Calculated properties

- cubic NaCdGa$_2$ [Fm$\bar{3}$m, cubic]: r2SCAN+D4 cell volume 317.1 Å³, number of atoms in the cell 16
- orthorhombic CuSiO$_3$ [Pmma, orthorhombic]: r2SCAN+D3(BJ) (remark: not the ground state) conventional cell volume 112.4 Å³, number of atoms in the cell 10, volume per atom 11.24 Å³
- tetragonal CuGaSnSe$_4$ [I$\bar{4}$, tetragonal]: r2SCAN+rVV10 conventional cell volume (14 atoms) 343.6 Å³
- monoclinic Mg$_2$Cd$_4$S$_2$TeSe$_3$ [C2, monoclinic]: DFT (LDA) unit cell volume (Z = 2) 510.6 Å³, volume per atom 21.28 Å³
- trigonal CoNi [P$\bar{3}$m1, trigonal]: PET-OMat-S (machine-learned potential) unit cell volume (Z = 2) 43.13 Å³
- hexagonal HgGa$_2$Se$_2$ [P6$_3$/mmc, hexagonal]: HSE06+D3 volume of the conventional unit cell 250.7 Å³, number of formula units Z 2, volume per atom 25.07 Å³
- rhombohedral Ag [R$\bar{3}$m, rhombohedral]: PET-OMAD-S (machine-learned potential) unit cell volume (hexagonal axes) 149.6 Å³, number of atoms in the cell 9
- hexagonal MgCr$_2$Be$_3$ [P6$_3$/mmc, hexagonal]: DFT-r2SCAN cell volume (12 atoms) 141.8 Å³
- rhombohedral Li$_2$MgIrSi [R3m, rhombohedral]: DFT-PBE volume of the unit cell (hexagonal axes) 215.7 Å³, number of atoms in the cell 15, volume per atom 14.38 Å³
- trigonal BaGaSnH [P3m1, trigonal]: MACE-MPA-0 (machine-learned potential) conventional cell volume 97.30 Å³, number of formula units Z 1
- tetragonal BaPbTi$_2$O$_6$ [P4/mmm, tetragonal]: DFT-PBEsol unit cell volume 123.5 Å³, number of atoms in the cell 10
- PdPtAsI [P3m1]: DFT-PBE unit cell volume (4 atoms) 87.12 Å³, volume per atom 21.78 Å³
- NaSc7Ta4WC9F6 [Cm, monoclinic]: DFT-r2SCAN conventional cell volume (Z = 2) 718.5 Å³, volume per atom 12.83 Å³
- tetragonal KMgSb [P4/nmm, tetragonal]: DFT-r2SCAN conventional cell volume 191.6 Å³, number of formula units Z 2
- rhombohedral MnMgSe$_2$ [R3m, rhombohedral]: DFT-PBE (remark: not the ground state) volume of the conventional unit cell (hexagonal axes) 316.1 Å³, number of atoms in the cell 12
- trigonal ordered Cd$_{0.375}$Zn$_{0.625}$S$_{0.75}$Se$_{0.25}$ [P3m1, trigonal]: MACE-MPA-0 (machine-learned potential) unit-cell volume (16 atoms) 372.0 Å³, volume per atom 23.25 Å³
- tetragonal VRuCo$_2$ [P4/mmm, tetragonal]: PET-OMat-S (machine-learned potential) unit cell volume (4 atoms) 47.22 Å³
- cubic TiGeO$_4$ [F$\bar{4}$3m, cubic]: PET-OMAD-S (machine-learned potential) conventional cell volume (Z = 4) 541.9 Å³
- monoclinic (H$_3$O)Br·3H$_2$O [P2$_1$, monoclinic]: r2SCAN+rVV10 volume of the conventional unit cell (Z = 4) 518.6 Å³
- YCo2B2 [I4/mmm]: DFT-r2SCAN cell volume V (10 atoms) 117.5 Å³
- cubic NiIn$_2$ [Fm$\bar{3}$m, cubic]: DFT (LDA) cell volume V 220.0 Å³, number of atoms in the cell 12
- orthorhombic NaPS$_3$ [Immm, orthorhombic]: PET-OMAD-S (machine-learned potential) cell volume V (20 atoms) 467.1 Å³
- orthorhombic Nb$_2$WCo$_4$Pt [Pmmm, orthorhombic]: DFT-PBEsol unit-cell volume 104.5 Å³, number of formula units Z 1, volume per atom 13.06 Å³
- LiCuMoO4 [I-4]: DFT-PBE volume of the unit cell (Z = 2) 196.4 Å³